When Cs4Au3PH2 (space group Amm2) is calculated with r2SCAN+rVV10, the unit cell volume is 614.2 Å³ and the number of atoms in the cell is 20.
We ran DFT (r2SCAN) on Cd4SeF6 (space group R-3m) and found that its unit cell volume (hexagonal axes) is 490.4 Å³ and its number of atoms in the cell is 33.